Formula, Symmetry, Case, Method, Remark, Result
wurtzite AlN, P6₃mc, Ti_{Al}-Hf_{Al} complex, HSE06, shallow levels aren't counted, most positive stable net charge 2 e; min. stable charge state -1 e
monoclinic ZnGaInO₄, P2/m, "Hᵢ-Zn_{Ga} complex, ordered alloy structure", HSE06, shallow levels aren't counted, most positive stable net charge 1 e; min. stable charge state 0 e
c-Si, -, Se_{Si}-Ge_{Si} complex, HSE06, shallow levels aren't counted, most positive stable net charge 2 e; min. stable charge state 0 e
β-Ga₂O₃, -, Mg_{Ga}-In_{Ga} complex, HSE06, shallow levels aren't counted, most positive stable net charge 1 e; min. stable charge state -1 e
monoclinic ZrO₂, -, Ga_{Zr}-Ca_{Zr} complex, HSE06, the host may rearrange around Ca_Zr–Ga_Zr(+1); a lower state of Ca_Zr–Ga_Zr(+1) may be missing; a level of Ca_Zr–Ga_Zr may be missing; shallow levels aren't counted, most positive stable net charge 1 e
BN, F-43m, C on B's site next to Si on B's site, HSE06, shallow levels aren't counted, most positive stable net charge 2 e; min. stable charge state 0 e
rutile SnO₂, P4₂/mnm, Hᵢ-V_{O} complex, HSE06, shallow levels aren't counted, most positive stable net charge 3 e
monoclinic HfO₂, -, Sn_{Hf}-Lu_{Hf} complex, HSE06, shallow levels aren't counted, most positive stable net charge 1 e; min. stable charge state -3 e
4H-SiC, -, N_{C}-C_{Si} complex, HSE06, shallow levels aren't counted, most positive stable net charge 1 e; min. stable charge state -1 e
α-quartz SiO₂, P3₂21, Ga_{Si}-Al_{Si} complex, HSE06, the host may rearrange around Al_Si–Ga_Si(+1); shallow levels aren't counted, most positive stable net charge 1 e
zinc-blende GaP, -, O_{P} defect, HSE06, shallow levels aren't counted, most positive stable net charge 1 e; min. stable charge state -1 e
wurtzite GaN, -, C_{Ga}-B_{Ga} complex, HSE06, shallow levels aren't counted, most positive stable net charge 2 e; min. stable charge state 1 e